Simulation summary

At the r2SCAN+rVV10 level, the yttrium aluminum selenide YAlSe<sub>3</sub> (space group Pm, monoclinic) (at 600 kelvin) shows a frequency ω at which the normalized cumulative κ<sub>L</sub> reaches 50% of 61 cm^-1 and a frequency ω at which the normalized cumulative κ<sub>L</sub> reaches 90% of 152 cm^-1.